Simulation summary

[r²SCAN] LiCaVO4 [Cmcm]: magnetic moment = 0.0 μB/atom
[r²SCAN] monoclinic Ca2Pt2In [C2/c]: magnetic moment = 0.0 μB/atom
[r2SCAN+rVV10] ZnMn2S3 [Cm]: magnetic moment = 0.0 μB/atom
[r²SCAN] tetragonal YHfPt2In [P4_2/mnm]: magnetic moment = 0.0 μB/atom
[r²SCAN] Ca2HgBiAs [Cmc21]: magnetic moment = 0.0 μB/atom
[r2SCAN+rVV10] elpasolite K2LiScF6: magnetic moment = 0.0 μB/atom
[r²SCAN] rhombohedral Tl3Ca2La3S8 [R-3m]: magnetic moment = 0.0 μB/atom
[r2SCAN+D3] tetragonal Br (bromine) [I4/mmm]: magnetic moment = 0.0 μB/atom
[r²SCAN] norbergite (Mg3SiO4F2): magnetic moment = 0.0 μB/atom
[r²SCAN] tetragonal YbCu2Al2 [I4/mmm]: magnetic moment = 0.0 μB/atom
[PBE] hexagonal BaCO3 (barium carbonate) [P6_3mc]: magnetic moment = 0.0 μB/atom
[r2SCAN+rVV10] tetragonal KMn4As3 [P4/mmm]: magnetic moment = 0.0 μB/atom